First-principles data

r²SCAN with HSE06's shift run on glassy AlSnZnOx (Al:Sn:Zn = 39:39:22) (remark: a learned potential made the glass) finished: real part of the refractive index at 633 nm = 1.902